DFT results

Q: What does r²SCAN give for La11Mn3C18 (R-3)?
A: The m_n* parallel to the (001) plane is 1.4 mₑ and the electron effective mass along c is 1.5 mₑ.

Q: What does r²SCAN+rVV10 with HSE06 band edges give for Ca-site Co (Co_{Ca}) in Ba2CaBi2 (Cmc21)?
A: The emission bandwidth at 300 K for hole capture by a center of charge -1 is 0.25 eV.

Q: What does r²SCAN give for ZrCoIrSn (F-43m)?
A: The Co-projected spin moment magnitude from a calculation with spin-orbit coupling is 1.74 μ_B, the Ir-projected spin moment magnitude from a calculation with spin-orbit coupling is 0.26 μ_B and the net spin moment with SOC is 1.99 μB per formula unit.

Task: estimate the r²SCAN result for PbTeO3 (P41).
Answer: shear elastic modulus 21 GPa and Young's modulus E 53 GPa

Q: What does HSE06 + spin-orbit coupling give for electrons in lithium hexafluoroarsenate (R-3)?
A: The S (300 K, doping 1e+18 cm⁻³) is -506 μV K⁻¹, the S (300 K, doping 1e+19 cm⁻³) is -310 μV K⁻¹, the S (300 K, doping 1e+20 cm⁻³) is -133 μV K⁻¹ and the S (300 K, doping 1e+21 cm⁻³) is -35 μV K⁻¹.

Q: What does r²SCAN with independent particles and r²SCAN's gap, at long wavelengths give for wurtzite gallium(III) nitride (r2SCAN-optimized structure)?
A: The index of refraction (n) is 2.32 and the Δn is 0.0298.
Experimentally, it has a refractive index of 2.3 (wurtzite, infrared).

Task: estimate the r²SCAN+U and HSE06 result for Cs3Fe2F9 (P63/mmc).
Answer: low-frequency dielectric constant 6.8

Task: estimate the PET-OMat-S (machine-learned potential) result for CaCd5Se6 (C2/m).
Answer: frequency of the lowest Γ-point optical mode (negative values denote imaginary frequencies) 34.98 cm^-1

Task: estimate the r²SCAN result for Lu3Au3Sb4 (I-43d).
Answer: lattice contribution to the thermal conductivity at 300 K, maximized over direction (Boltzmann equation, r2SCAN functional) 0.96 W/(m·K)

Task: estimate the r²SCAN result for WCrO6 (P4/nmm).
Answer: volume per atom 14.0 Å3/atom

Q: What does r²SCAN give for Mg5Pt10Si16 (F-43m)?
A: The real part of the dielectric constant at a wavelength of 633 nm is 12 and the ε″(633 nm) is 18.

Q: What does SCAN+rVV10 give for Zn3SiSe2F6 (P-3m1)?
A: The E_f is -2.06 eV per atom.

Q: What does r²SCAN give for NaMnSeS (Pmmn)?
A: The m_e* along a is 0.35 mₑ, the electron effective mass along c is 3.3 mₑ and the m_e*[010] is 7.9 mₑ.

Q: What does r²SCAN+rVV10 give for Cs3KZn2Cl8 (P-3m1)?
A: The average Cs Bader charge is 0.89 e, the average K Bader charge is 0.84 e, the average Zn Bader charge is 1.17 e and the average Cl Bader charge is -0.73 e.

Q: What does PBEsol give for a neutral missing O atom (v_{O}) (site 1 of 3) in Sr2TiPbO6 (P21/c) (40 atoms/cell)?
A: The calculated maximum bandgap in the neighbourhood of the Fermi energy is 1.199 eV and the calculated E_LUMO − E_HOMO is 1.199 eV.

Q: What does r²SCAN give for a-Al2O3 covered by crystalline Mo3TaN4, with 7 interfacial O atoms per nm² (remark: a learned potential made the glass)?
A: The work function of the separated electrode is 6.192 eV.

Task: estimate the r²SCAN result for FrZn2F6 (P-31m).
Answer: principal EFG component V_zz at the Fr site -27.0 ×10²¹ V/m², Fr-site field-gradient asymmetry parameter 0.00, principal EFG component V_zz at the Zn site 0.88 ×10²¹ V/m², Zn-site field-gradient asymmetry parameter 0.00, modulus of the zinc nuclear quadrupole coupling e²Qq/h 2.61 MHz and highest zero-field quadrupole resonance frequency of the Zn nuclei 0.783 MHz

Task: estimate the r²SCAN result for BaNi2Ge2 (C2/m).
Answer: width of the hyperbolic frequency range 0.00 eV and mean ε2 over 800–2500 nm (interband only, no Drude term) 22

Task: estimate the HSE06 result for the (110) surface of Ti2Ru3Ni2Al3 (C2/m) (8.0 Å film).
Answer: calculated band gap E_g 0.00 eV

Q: What does r²SCAN give for the (0001) face of V2Mn2C3 (R-3m)?
A: The E_vac − E_F is 4.49 eV.

Q: What does r²SCAN+D4 give for germanium monotelluride (Pnma)?
A: The lattice thermal conductivity κ_a at 300 K from r2SCAN BTE calculations is 0.87 W/(m·K), the κ_lat,b (300 K, BTE, r2SCAN) is 5.97 W/(m·K), the lattice thermal conductivity along [001] at 300 K obtained by solving the BTE with r2SCAN force constants is 2.20 W/(m·K), the relative weight of four-phonon processes in the scattering of heat-conducting phonons at 300 K (r2SCAN Boltzmann transport) is 19.9 %, the phonon mean free path at 50% cumulative lattice thermal conductivity at 300 K (BTE, r2SCAN) is 20.4 nm and the average lattice thermal conductivity κ_L at 300 K without isotope scattering (Boltzmann transport equation, r2SCAN) is 3.14 W/(m·K).
Measurements on GeTe (R3m) find a thermal conductivity of 4.4 W/(m K) and a thermal conductivity of 7 W/(m K) (300 K).

Q: What does PBEsol give for InGaS3 (P61) (at 1.5 GPa) (remark: doubtful: two programs disagree under PBEsol)?
A: The m_h* (harmonic average over directions) is 1.714 mₑ.

Q: What does r²SCAN give for LaYGa2O6 (Fddd)?
A: The calculated minimum direct energy gap is 3.78 eV.

Q: What does r²SCAN+rVV10 give for amorphous Ta80Al12Nb8 oxide (remark: a learned potential made the glass; this method failed its lab check; its conductivities tend to be low)?
A: The Allen-Feldman thermal conductivity at 600 K is 0.795 W/(m·K).